First-principles data

Formula & Space group & Case & Method & Result \\
\hline
NaO$_8$S$_2$Tl & C2/m & - & r²SCAN & average QTAIM charge of Na 0.92 e; average QTAIM charge of Tl 1.85 e; average QTAIM charge of S 4.07 e; average QTAIM charge of O -1.36 e \\
Be$_2$S$_3$Zn & Cc & (33-1)-oriented surface & r²SCAN & surface energy γ 0.63 J m⁻² \\